rhombohedral BGaP₂ [R3m] was studied in PET-OMAD-S (machine-learned potential), where its G_Hill equals 65.89 GPa, its isotropic Young's modulus in the Voigt–Reuss–Hill (VRH) scheme equals 164.5 GPa, its elastic stiffness coefficient c11 equals 191.3 GPa, its elastic stiffness coefficient c12 equals 61.74 GPa, its elastic stiffness coefficient c13 equals 56.32 GPa and its elastic stiffness coefficient c33 equals 255.0 GPa.
trigonal Br₂V [P-3m1] was studied in PBE+D3(BJ) (remark: not the ground state), where its G_Hill equals 13.86 GPa, its isotropic Young's modulus in the Voigt–Reuss–Hill (VRH) scheme equals 35.03 GPa, its elastic stiffness coefficient c11 equals 70.80 GPa, its elastic stiffness coefficient c12 equals 19.76 GPa, its elastic stiffness coefficient c13 equals 11.34 GPa and its elastic stiffness coefficient c33 equals 25.74 GPa.
cubic Ge₇Si [P-43m] was studied in PET-OMat-S (machine-learned potential), where its G_Hill equals 44.89 GPa, its isotropic Young's modulus in the Voigt–Reuss–Hill (VRH) scheme equals 107.1 GPa, its ΔE_mix vs. Fd-3m Si and Fd-3m Ge equals 9.828 meV per atom, its Poisson's ratio from the Hill-averaged bulk and shear moduli equals 0.193, its Vickers hardness HV from an empirical formula equals 6.778 GPa and its longitudinal wave velocity of the polycrystalline aggregate equals 4.982 km/s.
trigonal InN₂Sc [P3m1] was studied in DFT (PBEsol), where its G_Hill equals 46.79 GPa, its isotropic Young's modulus in the Voigt–Reuss–Hill (VRH) scheme equals 126.2 GPa, its elastic stiffness coefficient c11 equals 224.6 GPa, its elastic stiffness coefficient c12 equals 124.3 GPa and its elastic stiffness coefficient c13 equals 106.9 GPa.
calcite-type AlBO3 [R-3c] was studied in PET-OMat-S (machine-learned potential), where its G_Hill equals 125.6 GPa, its isotropic Young's modulus in the Voigt–Reuss–Hill (VRH) scheme equals 311.4 GPa, its elastic stiffness coefficient c11 equals 471.2 GPa, its elastic stiffness coefficient c12 equals 139.6 GPa, its elastic stiffness coefficient c13 equals 85.95 GPa and its elastic stiffness coefficient c33 equals 294.1 GPa.
Within PET-OMat-S (machine-learned potential), monoclinic As₂Co₂H₂O₁₀Pb [C2/m] is found to have a G_Hill of 37.18 GPa, an isotropic Young's modulus in the Voigt–Reuss–Hill (VRH) scheme of 95.68 GPa, a Poisson's ratio from the Hill-averaged bulk and shear moduli of 0.287, a longitudinal wave velocity of the polycrystalline aggregate of 4.762 km/s, a shear sound speed (polycrystalline) of 2.604 km/s and a Debye temperature (elastic) of 384.8 K.
Within PET-OMAD-S (machine-learned potential), Hf4SiGe3S4 [I-42m] is found to have a G_Hill of 76.42 GPa, an isotropic Young's modulus in the Voigt–Reuss–Hill (VRH) scheme of 192.2 GPa, a highest zone-center phonon frequency of the computed cell of 329.9 cm⁻¹, a formation energy referenced to the P4/nmm phases of HfSiS and HfGeS of 3.247 meV per atom, a Poisson's ratio from the Hill-averaged bulk and shear moduli of 0.257 and a longitudinal wave velocity of the polycrystalline aggregate of 5.097 km/s.
Within PET-OMAD-S (machine-learned potential), tetragonal Ba₂SeTe [P4/mmm] is found to have a G_Hill of 18.07 GPa, an isotropic Young's modulus in the Voigt–Reuss–Hill (VRH) scheme of 46.04 GPa, a highest zone-center phonon frequency of the computed cell of 121.3 cm⁻¹, a formation energy referenced to the Fm-3m phases of BaSe and BaTe of 32.79 meV per atom, a Poisson's ratio from the Hill-averaged bulk and shear moduli of 0.274 and a longitudinal wave velocity of the polycrystalline aggregate of 3.357 km/s.
orthorhombic HfNb₃O₈ [Cmmm] was studied in MACE-MPA-0 (machine-learned potential), where its G_Hill equals 77.50 GPa and its isotropic Young's modulus in the Voigt–Reuss–Hill (VRH) scheme equals 208.5 GPa.
Within PET-OMAD-S (machine-learned potential), trigonal AlBaHSi [P3m1] is found to have a G_Hill of 36.92 GPa, an isotropic Young's modulus in the Voigt–Reuss–Hill (VRH) scheme of 88.63 GPa, an elastic stiffness coefficient c11 of 120.3 GPa, an elastic stiffness coefficient c12 of 33.31 GPa, an elastic stiffness coefficient c13 of 25.48 GPa and an elastic stiffness coefficient c33 of 60.84 GPa.
trigonal CaMg₂N₂ [P-3m1] (-0.8% biaxial strain parallel to (0001)) was studied in DFT (PBEsol), where its G_Hill equals 78.82 GPa, its isotropic Young's modulus in the Voigt–Reuss–Hill (VRH) scheme equals 191.6 GPa, its elastic stiffness coefficient c11 equals 231.6 GPa, its elastic stiffness coefficient c12 equals 73.41 GPa and its elastic stiffness coefficient c13 equals 59.01 GPa.
Within EAM (force field), trigonal AgTa₂ [P-3m1] (remark: doubtful: it relaxed to a cell whose proportions differ from the given one's by over 8%) is found to have a G_Hill of 49.61 GPa, an isotropic Young's modulus in the Voigt–Reuss–Hill (VRH) scheme of 135.1 GPa, an elastic stiffness coefficient c11 of 240.3 GPa, an elastic stiffness coefficient c12 of 122.2 GPa, an elastic stiffness coefficient c13 of 111.3 GPa and an elastic stiffness coefficient c33 of 296.4 GPa.